Computed values

Mg3La3PdAu2 (P-62m)
functional: MACE-MPA-0 (machine-learned potential)
cell volume V (Z = 1): 227.9 Å³